{"compound": "rhombohedral Hg₄ZnS₃Se₂", "space_group": "R3m", "method": "r2SCAN+SOC", "volume of the conventional unit cell (hexagonal axes) [Å³]": 773.3, "number of formula units Z": 3, "volume per atom [Å³]": 25.78}
{"compound": "tetragonal RhIr₈", "space_group": "I4/mmm", "method": "r2SCAN meta-GGA", "volume of the conventional unit cell (18 atoms) [Å³]": 254.5, "volume per atom [Å³]": 14.14}
{"compound": "monoclinic LaNiAm₂O₆", "space_group": "P2/m", "method": "r2SCAN meta-GGA", "volume of the conventional unit cell (Z = 1) [Å³]": 135.6}
{"compound": "triclinic MnHf₂TaN₅", "space_group": "P1̄", "method": "r2SCAN meta-GGA", "volume of the conventional unit cell [Å³]": 226.4, "number of formula units Z": 2, "volume per atom [Å³]": 12.58}
{"compound": "ZrTaOs2", "space_group": "Pm-3m", "method": "r2SCAN meta-GGA", "volume of the conventional unit cell [Å³]": 266.9, "number of atoms in the cell": 16}
{"compound": "Ba2LaMoO6", "space_group": "C2/m", "method": "r2SCAN+U", "volume of the conventional unit cell (20 atoms) [Å³]": 319.8}
{"compound": "orthorhombic CsCuS₄", "space_group": "P2₁2₁2₁", "method": "r2SCAN meta-GGA", "volume of the conventional unit cell [Å³]": 642.7, "number of formula units Z": 4, "volume per atom [Å³]": 26.78}
{"compound": "monoclinic LaAlCl₆", "space_group": "C2", "method": "PET-OMAD-S+D3(BJ) (machine-learned potential)", "volume of the conventional unit cell [Å³]": 429.9, "number of formula units Z": 2}
{"compound": "hexagonal BaHSeI", "space_group": "P6₃mc", "method": "SevenNet-0 (machine-learned potential)", "volume of the conventional unit cell (8 atoms) [Å³]": 297.5}
{"compound": "tetragonal TiGeSb", "space_group": "P4/nmm", "method": "DFT (PBEsol)", "volume of the conventional unit cell (6 atoms) [Å³]": 109.8}
{"compound": "cubic MgO (magnesium oxide)", "space_group": "Fm3̄m", "method": "r2SCAN meta-GGA", "volume of the conventional unit cell [Å³]": 74.67, "number of atoms in the cell": 8}
{"compound": "CdSnHg4Zn2Te8", "space_group": "Cm", "method": "PET-OMat-S (machine-learned potential)", "volume of the conventional unit cell [Å³]": 1125, "number of atoms in the cell": 32}
{"compound": "orthorhombic Cs₂CdSe₂", "space_group": "Ibam", "method": "DFT (PBEsol)", "volume of the conventional unit cell [Å³]": 747.9, "number of atoms in the cell": 20}
{"compound": "orthorhombic Sr₂La₂O₅", "space_group": "Cmcm", "method": "r2SCAN meta-GGA", "volume of the conventional unit cell (36 atoms) [Å³]": 629.6}
{"compound": "trigonal GeW₄Se₁₀", "space_group": "P3̄m1", "method": "r2SCAN+rVV10", "volume of the conventional unit cell [Å³]": 318.3, "number of formula units Z": 1}
{"compound": "GeSi7", "space_group": "P-43m", "method": "r2SCAN meta-GGA", "volume of the conventional unit cell (8 atoms) [Å³]": 163.2, "volume per atom [Å³]": 20.40}
{"compound": "tetragonal CoNi₂Fe", "space_group": "P4/mmm", "method": "EAM (force field)", "volume of the conventional unit cell (Z = 1) [Å³]": 44.59}
{"compound": "rhombohedral CaSc₂ZrO₆", "space_group": "R3", "method": "DFT (PBEsol)", "volume of the conventional unit cell (hexagonal axes) [Å³]": 369.6, "number of atoms in the cell": 30}
{"compound": "monoclinic Pb₂P₂Se₆ (lead hexaselenohypodiphosphate)", "space_group": "P2₁/c", "method": "r2SCAN+rVV10", "volume of the conventional unit cell (Z = 2) [Å³]": 520.4}
{"compound": "tetragonal NaZn₂Al₂", "space_group": "I4/mmm", "method": "PET-OMat-S (machine-learned potential)", "volume of the conventional unit cell [Å³]": 198.4, "number of atoms in the cell": 10, "volume per atom [Å³]": 19.84}
{"compound": "tetragonal TaPtNi₂", "space_group": "P4/mmm", "method": "DFT (PBEsol)", "volume of the conventional unit cell [Å³]": 52.68, "number of formula units Z": 1}
{"compound": "rhombohedral ZnSe (zinc selenide)", "space_group": "R3m", "method": "r2SCAN meta-GGA", "volume of the conventional unit cell (hexagonal axes, Z = 15) [Å³]": 682.5}
{"compound": "tetragonal MgPbO₂", "space_group": "P4mm", "method": "rev-vdW-DF2", "volume of the conventional unit cell [Å³]": 212.1, "number of formula units Z": 3}
{"compound": "monoclinic In₂GaAl₃P₃As₃", "space_group": "Cm", "method": "r2SCAN meta-GGA", "volume of the conventional unit cell (Z = 2) [Å³]": 558.7}